Calculated properties

silicon(001) with a dihafnium silicide overlayer, with O segregation
functional: r²SCAN with HSE06 band edges
remark: this method failed its lab check
n-type SBH: 0.30 eV
p-type SBH: 0.82 eV